DFT results

| crystal | symmetry | functional | remark | result |
|---|---|---|---|---|
| Rb2NaSbSe2S2 | Fmm2 | r2SCAN+rVV10 | - | magnetic moment per formula unit 0.00 μB |
| ZrFeSi | Pnma | r²SCAN | - | M_tot 2.02 μB per formula unit |
| La₆OsTe₂ | P6̄2m | r2SCAN+rVV10 | - | net magnetic moment per f.u. 0.11 μ_B |
| Ti₃Fe₂BeGe₃ | Pmmn | r2SCAN+rVV10 | - | total spin moment 4.70 μB per formula unit |
| La₃PbB | Pm3̄m | r²SCAN | - | total spin moment 0.00 μB per formula unit |
| SrCuSb₂ | P4/nmm | r²SCAN | - | total magnetic moment 0.00 μB per formula unit |
| SrLaVO₄ | I4mm | r2SCAN+U | - | magnetic moment 0.00 μB per formula unit |
| BeGeN2 | I-42d | HSE | - | total magnetic moment per formula unit 0.00 μB |
| CuSnF₆ | P1̄ | r²SCAN | - | total spin moment 0.00 μB per formula unit |
| KBa2NpO5 | Immm | r2SCAN+U | - | total spin moment 0.00 μB per formula unit |
| La₆GaTe₅ | P3̄m1 | rev-vdW-DF2 | - | magnetic moment 0.00 μB/formula unit |
| cobalt oxyhydroxide | Pnnm | r²SCAN | - | net moment per formula unit 0.00 μB |
| Cs₃RuO₃ | Cmcm | r2SCAN+rVV10 | - | total magnetic moment 0.00 μB/formula unit |
| KFeCr2O8 | C2/m | r2SCAN+U | - | net moment 0.00 μB/formula unit |
| RuZnSn | I4/mmm | r²SCAN | - | magnetic moment 0.00 μB per formula unit |
| TiCl3 | P-31m | vdW-DF-C09 | another spin order may be lower | total magnetic moment 1.0 μB per formula unit |
| molybdenum diiodide | Cmce | SCAN | - | magnetic moment per formula unit 0.00 μB |
| CuMnSeTe | Fmm2 | LDA | not the ground state | total spin moment 0.05 μB/formula unit |
| Li2MgRu | Fm-3m | r²SCAN | - | net magnetic moment 0.00 μB per formula unit |
| MoVSe₄ | P6̄m2 | rev-vdW-DF2 | - | total spin moment 0.77 μB/formula unit |
| Li₄Ca₃AlPN₆ | Cm | r²SCAN | - | net magnetic moment 0.00 μB per formula unit |
| Ir₃Se₈ | R3̄ | r2SCAN+rVV10 | - | magnetic moment 0.00 μB per formula unit |
| Sb₂Se | P3̄m1 | HSE06+D3 | - | magnetic moment 0.00 μB per formula unit |
| Na₂YPuO₆ | R3 | r²SCAN | - | total spin moment 0.00 μB/formula unit |
| wurtzite aluminum nitride | P6₃mc | HSE | - | magnetic moment 0.00 μB/formula unit |
| Mg₂BeAsBrCl₂ | P3̄m1 | r²SCAN | - | magnetic moment 0.00 μB per formula unit |
| RhTe₃ | Pnnm | r2SCAN+D4 | - | net magnetic moment 0.00 μB per formula unit |
| Cs₂WNIBr₄ | I4mm | HSE | - | magnetic moment 0.00 μB per formula unit |
| Rb₂Li₃GaO₄ | Ibam | r²SCAN | - | net moment per formula unit 0.00 μB |
| Ta₃Mn₈Zn | P3m1 | rev-vdW-DF2 | - | net moment per formula unit 0.43 μB |
| Sr₃V₂Si₃O₁₂ | Ia3̄d | r2SCAN+U | the magnetic order is undecided | total magnetic moment 4.0 μB/formula unit |
| lithium arsenide | Fm3̄m | r²SCAN | - | total spin moment 0.00 μB per formula unit |